First-principles data

Within r2SCAN meta-GGA, orthorhombic CuAuS (Cmme, No. 67) is found to have a magnetic moment per formula unit of 0.00 μB.
orthorhombic Cd3Te2S (Imm2, No. 44) was studied in r2SCAN+rVV10, where its magnetic moment equals 0.00 μB per formula unit.
monoclinic Zn2O(SO4) (C2/m, No. 12) was studied in r2SCAN+rVV10, where its magnetic moment equals 0.00 μB per formula unit.
Na2BiCu4O8 (P21/m) was studied in r2SCAN meta-GGA (remark: the magnetic order is undecided), where its net moment equals 0.94 μB per formula unit.
orthorhombic ZrTi2Sb (Cmcm, No. 63) was studied in r2SCAN meta-GGA, where its magnetic moment equals 0.00 μB/formula unit.
Within DD-r2SCANH, tetragonal Cs2NiCl5 (I4mm, No. 107) (remark: another spin order may be lower) is found to have a net moment of 1.00 μB/formula unit.
monoclinic V4O3F9 (C2, No. 5) was studied in r2SCAN meta-GGA (remark: other calculations of this phase find no net moment), where its net moment per formula unit equals 5.01 μB.
Within r2SCAN+rVV10, orthorhombic BiOS (Cmce, No. 64) is found to have a total magnetic moment of 0.00 μB per formula unit.
monoclinic LuCuP2Se6 (P2_1, No. 4) was studied in r2SCAN+rVV10, where its magnetic moment equals 0.00 μB/formula unit.
orthorhombic Mg2Ga2Al (Fdd2, No. 43) was studied in r2SCAN meta-GGA, where its total spin moment per formula unit equals 0.00 μB.
monoclinic Pb2WO5 (C2/c, No. 15) was studied in r2SCAN meta-GGA, where its net moment equals 0.00 μB per formula unit.
Within r2SCAN meta-GGA, YbZnF4 (I41/a) (remark: the magnetic order is undecided) is found to have a net magnetic moment of 0.20 μB/formula unit.
Within r2SCAN+rVV10, ThTe2 (R-3m) is found to have a total spin moment per formula unit of 0.00 μB.
Within r2SCAN meta-GGA, orthorhombic magnesium selenate (Pnma, No. 62) is found to have a total magnetic moment of 0.00 μB/formula unit.
orthorhombic RbCu2VS4 (Ama2, No. 40) was studied in r2SCAN meta-GGA, where its total spin moment per formula unit equals 0.00 μB.
Within r2SCAN meta-GGA, Os2Al (I4/mmm) is found to have a magnetic moment of 0.00 μB per formula unit.